Q: What does r²SCAN give for ordered Mg₂.₇₅Zn₂.₂₅Ag in Cmmm?
A: The energy above hull is 88 meV/atom, the cohesive energy is 1.90 eV/atom, the states at Fermi level is 0.28 per eV per atom, the unenhanced Sommerfeld coefficient is 3.96 mJ/(mol K²) and the density is 5.05 g/cm³.

Task: estimate the r²SCAN+rVV10 result for CuInZrTe2Se in Cmcm.
Answer: energy above hull 61 meV/atom, cohesive energy 4.15 eV/atom, states at Fermi level 0.009 per eV per atom, unenhanced Sommerfeld coefficient 0.12 mJ/(mol K²), density 6.63 g/cm³ and formation energy with spin-orbit coupling -0.735 eV/atom

Task: estimate the r²SCAN result for V₂IrPt₈ in C2/m.
Answer: energy above hull 85 meV/atom, cohesive energy 5.96 eV/atom, states at Fermi level 0.93 per eV per atom, unenhanced Sommerfeld coefficient 24.2 mJ/(mol K²), density 18.92 g/cm³ and formation energy with spin-orbit coupling -0.322 eV/atom

Q: What does r²SCAN give for La3Rh4Si4 in Immm?
A: The energy above hull is 12 meV/atom, the cohesive energy is 5.82 eV/atom, the states at Fermi level is 0.49 per eV per atom, the unenhanced Sommerfeld coefficient is 12.6 mJ/(mol K²) and the density is 7.25 g/cm³.

Task: estimate the r²SCAN result for La₃Pt₈Bi in R3m.
Answer: energy above hull 49 meV/atom, cohesive energy 5.92 eV/atom, states at Fermi level 0.49 per eV per atom, unenhanced Sommerfeld coefficient 13.8 mJ/(mol K²), density 15.14 g/cm³ and formation energy with spin-orbit coupling -0.928 eV/atom

Q: What does r²SCAN give for Sc₅Co₅Ga in Cmcm?
A: The energy above hull is 127 meV/atom, the cohesive energy is 4.49 eV/atom, the states at Fermi level is 0.64 per eV per atom, the unenhanced Sommerfeld coefficient is 16.5 mJ/(mol K²) and the density is 5.40 g/cm³.

Q: What does r²SCAN give for La₃Pd₂ZnIn₃ in P6̄2m?
A: The energy above hull is 4 meV/atom, the cohesive energy is 3.97 eV/atom, the states at Fermi level is 0.45 per eV per atom, the unenhanced Sommerfeld coefficient is 9.45 mJ/(mol K²) and the density is 7.88 g/cm³.

Q: What does r²SCAN+rVV10 give for calcium subnitride (Ca2N) in R3̄m?
A: The energy above hull is 0.0 meV/atom, the cohesive energy is 4.01 eV/atom, the states at Fermi level is 0.27 per eV per atom, the unenhanced Sommerfeld coefficient is 1.89 mJ/(mol K²) and the density is 2.20 g/cm³.

Task: estimate the r²SCAN result for Sr₅Au₂Bi in I4/mcm.
Answer: energy above hull 23 meV/atom, cohesive energy 3.04 eV/atom, states at Fermi level 0.46 per eV per atom, unenhanced Sommerfeld coefficient 8.64 mJ/(mol K²), density 6.16 g/cm³ and formation energy with spin-orbit coupling -0.774 eV/atom

Q: What does r²SCAN give for ordered ScHf₀.₂₅Zr₀.₇₅ in C2/m?
A: The energy above hull is 69 meV/atom, the cohesive energy is 4.89 eV/atom, the states at Fermi level is 1.56 per eV per atom, the unenhanced Sommerfeld coefficient is 7.34 mJ/(mol K²), the density is 5.54 g/cm³ and the formation energy with spin-orbit coupling is 0.052 eV/atom.

Q: What does r²SCAN give for YRu₂Ge₂ in I4/mmm?
A: The energy above hull is 0.0 meV/atom, the cohesive energy is 5.60 eV/atom, the states at Fermi level is 0.44 per eV per atom, the unenhanced Sommerfeld coefficient is 5.15 mJ/(mol K²) and the density is 8.21 g/cm³.

Q: What does r²SCAN give for Sc5Ni in C2/m?
A: The energy above hull is 65 meV/atom, the cohesive energy is 4.24 eV/atom, the states at Fermi level is 0.84 per eV per atom, the unenhanced Sommerfeld coefficient is 11.94 mJ/(mol K²) and the density is 3.60 g/cm³.

Task: estimate the r²SCAN result for Na₄MgCdPb₂ in P6̄m2.
Answer: energy above hull 0.0 meV/atom, cohesive energy 1.84 eV/atom, states at Fermi level 0.05 per eV per atom, unenhanced Sommerfeld coefficient 0.88 mJ/(mol K²), density 4.68 g/cm³ and formation energy with spin-orbit coupling -0.260 eV/atom

Task: estimate the r²SCAN result for CaYMgZn in P4mm.
Answer: energy above hull 41 meV/atom, cohesive energy 2.55 eV/atom, states at Fermi level 0.68 per eV per atom, unenhanced Sommerfeld coefficient 6.44 mJ/(mol K²) and density 3.45 g/cm³

Q: What does r²SCAN give for CsCl-type YAg?
A: The energy above hull is 0.0 meV/atom, the cohesive energy is 3.82 eV/atom, the states at Fermi level is 0.56 per eV per atom, the unenhanced Sommerfeld coefficient is 2.64 mJ/(mol K²) and the density is 6.86 g/cm³.

Q: What does r²SCAN give for In₂Ti₃S₈ in C2/m?
A: The energy above hull is 64 meV/atom, the cohesive energy is 4.48 eV/atom, the states at Fermi level is 0.08 per eV per atom, the unenhanced Sommerfeld coefficient is 2.5 mJ/(mol K²) and the density is 3.77 g/cm³.

Q: What does r²SCAN give for Ca₃Ga₃Si in C2/m?
A: The energy above hull is 99 meV/atom, the cohesive energy is 3.28 eV/atom, the states at Fermi level is 0.52 per eV per atom, the unenhanced Sommerfeld coefficient is 8.54 mJ/(mol K²) and the density is 3.61 g/cm³.

Task: estimate the r²SCAN result for TiNiPdGa in F-43m.
Answer: energy above hull 49 meV/atom, cohesive energy 4.64 eV/atom, states at Fermi level 0.83 per eV per atom, unenhanced Sommerfeld coefficient 7.84 mJ/(mol K²) and density 8.53 g/cm³

Task: estimate the r²SCAN+rVV10 result for GeVSe₃ in P2₁/m.
Answer: energy above hull 47 meV/atom, cohesive energy 4.02 eV/atom, states at Fermi level 0.08 per eV per atom, unenhanced Sommerfeld coefficient 1.00 mJ/(mol K²) and density 5.52 g/cm³

Task: estimate the r²SCAN result for Ba₂Au₃P in Pmm2.
Answer: energy above hull 50 meV/atom, cohesive energy 3.83 eV/atom, states at Fermi level 0.35 per eV per atom, unenhanced Sommerfeld coefficient 5.04 mJ/(mol K²), density 9.10 g/cm³ and formation energy with spin-orbit coupling -0.879 eV/atom

Task: estimate the r²SCAN result for CaAu₄Al₃ in P4/mmm.
Answer: energy above hull 111 meV/atom, cohesive energy 3.82 eV/atom, states at Fermi level 0.34 per eV per atom, unenhanced Sommerfeld coefficient 6.48 mJ/(mol K²), density 9.61 g/cm³ and formation energy with spin-orbit coupling -0.521 eV/atom

Task: estimate the r²SCAN+U+rVV10 result for K₃LiMn₂Br₉ in P3̄m1.
Answer: energy above hull 54 meV/atom, states at Fermi level 0.12 per eV per atom, unenhanced Sommerfeld coefficient 4.3 mJ/(mol K²) and density 3.70 g/cm³

Task: estimate the r²SCAN result for Ba3InGa3 in C2/m.
Answer: energy above hull 54 meV/atom, cohesive energy 2.93 eV/atom, states at Fermi level 0.58 per eV per atom, unenhanced Sommerfeld coefficient 9.52 mJ/(mol K²) and density 5.35 g/cm³

Q: What does r²SCAN+rVV10 give for Y₂BiSb in I4₁/amd?
A: The energy above hull is 2 meV/atom, the cohesive energy is 4.78 eV/atom, the states at Fermi level is 0.11 per eV per atom, the unenhanced Sommerfeld coefficient is 1.04 mJ/(mol K²), the density is 6.96 g/cm³ and the formation energy with spin-orbit coupling is -1.263 eV/atom.

Task: estimate the r²SCAN result for BaMg₄Ga₂ in Cmmm.
Answer: energy above hull 21 meV/atom, cohesive energy 2.35 eV/atom, states at Fermi level 0.46 per eV per atom, unenhanced Sommerfeld coefficient 7.63 mJ/(mol K²) and density 3.56 g/cm³

Q: What does r²SCAN give for Mg₃Ni₈In in R3m?
A: The energy above hull is 20 meV/atom, the cohesive energy is 3.87 eV/atom, the states at Fermi level is 0.87 per eV per atom, the unenhanced Sommerfeld coefficient is 24.6 mJ/(mol K²) and the density is 7.01 g/cm³.

Q: What does r²SCAN give for Sc₄CuAuC₂ in P6̄m2?
A: The energy above hull is 112 meV/atom, the cohesive energy is 5.35 eV/atom, the states at Fermi level is 0.53 per eV per atom, the unenhanced Sommerfeld coefficient is 10.08 mJ/(mol K²), the density is 5.92 g/cm³ and the formation energy with spin-orbit coupling is -0.522 eV/atom.

Q: What does r²SCAN give for Ca₃WN₃ in P6₃/m?
A: The energy above hull is 73 meV/atom, the cohesive energy is 5.12 eV/atom, the states at Fermi level is 0.27 per eV per atom, the unenhanced Sommerfeld coefficient is 4.48 mJ/(mol K²), the density is 4.57 g/cm³ and the formation energy with spin-orbit coupling is -1.028 eV/atom.

Q: What does r²SCAN give for La₂IrSi in P2₁/m?
A: The energy above hull is 61 meV/atom, the cohesive energy is 5.75 eV/atom, the states at Fermi level is 0.79 per eV per atom, the unenhanced Sommerfeld coefficient is 7.48 mJ/(mol K²), the density is 8.14 g/cm³ and the formation energy with spin-orbit coupling is -0.825 eV/atom.

Task: estimate the r²SCAN result for ordered Nb₃In₀.₅Al₀.₅ in Pm3̄.
Answer: energy above hull 36 meV/atom, cohesive energy 5.71 eV/atom, states at Fermi level 1.37 per eV per atom, unenhanced Sommerfeld coefficient 12.92 mJ/(mol K²) and density 8.04 g/cm³

Task: estimate the r²SCAN result for ordered Ni₂Sb₀.₅As₀.₅ in Imma.
Answer: energy above hull 115 meV/atom, cohesive energy 4.10 eV/atom, states at Fermi level 0.62 per eV per atom, unenhanced Sommerfeld coefficient 4.35 mJ/(mol K²), density 8.73 g/cm³ and formation energy with spin-orbit coupling -0.095 eV/atom

Q: What does r²SCAN give for FeNi₁₅Al₄ in P4/mmm?
A: The energy above hull is 0.0 meV/atom, the cohesive energy is 4.81 eV/atom, the states at Fermi level is 0.49 per eV per atom, the unenhanced Sommerfeld coefficient is 23.0 mJ/(mol K²) and the density is 7.92 g/cm³.